{"compound": "TbZrNi2Sb2", "space_group": "#160", "method": "r²SCAN", "conventional cell volume (hexagonal axes) [Å³]": 361.3, "number of formula units Z": 3}
{"compound": "PbLaO2F", "space_group": "Pnma", "method": "r2SCAN+rVV10", "conventional cell volume (Z = 4) [Å³]": 389.6}
{"compound": "Sr3Nb2SnO9", "space_group": "P-3m1", "method": "PBEsol", "conventional cell volume [Å³]": 197.7, "number of atoms in the cell": 15}
{"compound": "Cs2RbCaCl5", "space_group": "#123", "method": "r2SCAN+rVV10", "conventional cell volume (9 atoms) [Å³]": 325.2, "volume per atom [Å³]": 36.13}
{"compound": "NaBa4Sb3O", "space_group": "I4/mcm", "method": "PBE", "conventional cell volume (Z = 4) [Å³]": 1282, "volume per atom [Å³]": 35.61}
{"compound": "AlBP2", "space_group": "#115", "method": "PBE", "conventional cell volume [Å³]": 64.07, "number of atoms in the cell": 4, "volume per atom [Å³]": 16.02}
{"compound": "Cu2InBTe4", "space_group": "#82", "method": "r²SCAN", "conventional cell volume [Å³]": 413.8, "number of formula units Z": 2, "volume per atom [Å³]": 25.86}
{"compound": "HfZr2CN2", "space_group": "#107", "method": "SevenNet-0 (machine-learned potential)", "conventional cell volume (12 atoms) [Å³]": 148.5}
{"compound": "In3PSb2", "space_group": "#44", "method": "PET-OMat-S (machine-learned potential)", "conventional cell volume (Z = 2) [Å³]": 394.2}
{"compound": "LaHfF7", "space_group": "P21", "method": "r²SCAN", "conventional cell volume (Z = 2) [Å³]": 310.9, "volume per atom [Å³]": 17.27}
{"compound": "Hf4Zr2C5N", "space_group": "#8", "method": "r²SCAN", "conventional cell volume (24 atoms) [Å³]": 300.1, "volume per atom [Å³]": 12.50}
{"compound": "TbOs2SiB", "space_group": "#107", "method": "PBE", "conventional cell volume (10 atoms) [Å³]": 152.4}